Simulation summary

* tetragonal cerium manganese iron germanide (CeMnFeGe2) [I-4m2]: DFT-r2SCAN (remark: another spin order may be lower) magnetic moment 6.11 μB per formula unit
* tetragonal titanium vanadium oxide (TiVO4) [I41md]: DFT-HSE06 magnetic moment 1.00 μB per formula unit
* cubic CaPd3 intermetallic [Pm-3m]: DFT-r2SCAN magnetic moment 0.00 μB per formula unit
* L10 NiFe [P4/mmm]: DFT (LDA) magnetic moment 3.33 μB per formula unit
* tetragonal Cs2AgGeBr4Cl2 [I4/mmm]: DFT-r2SCAN magnetic moment 0.00 μB per formula unit
* CaMgCr4O8 [F-43m]: DFT-PBE (remark: not the ground state) magnetic moment 12.00 μB per formula unit
* Fe3PtNi2 [P4/mmm]: DFT-PBEsol (remark: another spin order may be lower) magnetic moment 9.82 μB per formula unit
* tetragonal BaIr2B2H [I4mm]: DFT-r2SCAN magnetic moment 0.00 μB per formula unit
* orthorhombic scandium titanium oxide (Sc2TiO5) [Cmc21]: r2SCAN+U magnetic moment 0.00 μB per formula unit
* monoclinic rubidium indium chromium bromide (RbIn2CrBr6) [P21/c]: r2SCAN+U+rVV10 magnetic moment 3.0 μB per formula unit
* tetragonal MnCoIr2 intermetallic [P4/mmm]: DFT-r2SCAN magnetic moment 1.01 μB per formula unit
* cubic double perovskite Rb2NaBiF6: r2SCAN+rVV10 magnetic moment 0.00 μB per formula unit
* tetragonal potassium barium telluride (KBaTe4) [P4/nbm]: DFT-r2SCAN magnetic moment 0.00 μB per formula unit
* orthorhombic V2SiO4 [Pnma]: r2SCAN+U magnetic moment 0.00 μB per formula unit
* orthorhombic Zr6MnRu3Al2O2 [Imm2]: DFT-r2SCAN magnetic moment 0.00 μB per formula unit
* FrRaBiThO6 [F-43m]: DFT-r2SCAN magnetic moment 0.00 μB per formula unit
* hexagonal manganese aluminum carbide (Mn3AlC2) [P63/mmc]: DFT-r2SCAN magnetic moment 0.00 μB per formula unit
* monoclinic AcAsSe [P21/m]: r2SCAN+rVV10 magnetic moment 0.00 μB per formula unit
* tetragonal calcium scandium cobalt silicide (CaScCo4Si4) [P4/mmm]: DFT-r2SCAN magnetic moment 0.00 μB per formula unit
* Gd7Ir2Se2 [Imm2]: DFT-r2SCAN magnetic moment 0.00 μB per formula unit
* Hg2Sb2O7 pyrochlore: r2SCAN+rVV10 magnetic moment 0.00 μB per formula unit
* Ca4TiSi4O14·5H2O [P1]: r2SCAN+rVV10 magnetic moment 0.00 μB per formula unit
* rhombohedral Rb3TeBr [R3c]: r2SCAN+rVV10 magnetic moment 0.00 μB per formula unit
* tetragonal Fe2CoPt intermetallic [P4/mmm]: DFT-r2SCAN magnetic moment 8.5 μB per formula unit